Calculations on MgPt7Bi2P2 (magnesium platinum bismuth phosphide) (space group I4/mmm, No. 139) with r²SCAN yield a states at Fermi level with spin-orbit coupling of 0.48 per eV per atom.
Calculations on BaPt2In2 (space group C2/c) with r²SCAN yield a states at Fermi level with spin-orbit coupling of 0.51 per eV per atom.
With r²SCAN, we obtain for BaAu2AlGe (barium gold aluminum germanide) (space group P4/nmm, No. 129) a states at Fermi level with spin-orbit coupling of 0.43 per eV per atom.
Calculations on the Y-Ag-In-Sn compound YAgInSn (space group Pmmm, No. 47) with r²SCAN yield a states at Fermi level with spin-orbit coupling of 0.31 per eV per atom.
Calculations on the Pt-Ag-Au compound Pt2Ag2Au3 (space group C2/m, No. 12) with r²SCAN yield a states at Fermi level with spin-orbit coupling of 0.36 per eV per atom.
With r²SCAN, we obtain for SrPdPtGe2 (strontium palladium platinum germanide) (space group I-4m2, No. 119) a states at Fermi level with spin-orbit coupling of 0.52 per eV per atom.
Calculations on Mo3PdPtN (molybdenum palladium platinum nitride) (space group P2_13, No. 198) with r²SCAN yield a states at Fermi level with spin-orbit coupling of 0.26 per eV per atom.
With r²SCAN, we obtain for the Hf-Ti-Nb compound Hf4Ti3Nb (space group Pmm2, No. 25) a states at Fermi level with spin-orbit coupling of 0.90 per eV per atom and a cohesive energy with spin-orbit coupling of 5.51 eV/atom.
Calculations on the Sr-Sn compound SrSn2 (space group P6_3mc, No. 186) with r²SCAN yield a states at Fermi level with spin-orbit coupling of 0.07 per eV per atom.
With r²SCAN, we obtain for YIrBN (space group P4/nmm) a states at Fermi level with spin-orbit coupling of 0.15 per eV per atom and a cohesive energy with spin-orbit coupling of 6.65 eV/atom.
With r²SCAN+rVV10, we obtain for La2BiAs (lanthanum bismuth arsenide) (space group P6_3/mmc, No. 194) a states at Fermi level with spin-orbit coupling of 0.20 per eV per atom.
With r²SCAN, we obtain for the Hf-Co-Ga compound Hf2Co4Ga3 (space group C2/m, No. 12) a states at Fermi level with spin-orbit coupling of 0.32 per eV per atom.